First-principles data

Crystal & Symmetry & Case & Theory & Remark & Seebeck coefficient at 300 K (doping 1e+18 per cm³) [μV/K] & Seebeck coefficient at 300 K (doping 1e+19 per cm³) [μV/K] & Seebeck coefficient at 300 K (doping 1e+20 per cm³) [μV/K] & Seebeck coefficient at 300 K (doping 1e+21 per cm³) [μV/K] \\
\hline
Rb2SiS3 & C2/m & holes & HSE06 with spin–orbit coupling & - & 652 & 454 & 266 & 112 \\
InAg5F8 & C2/m & free holes & HSE06 with spin–orbit coupling & The holes are so heavy that they may hop rather than move in bands, which the calculation assumes & 730 & 532 & 334 & 145 \\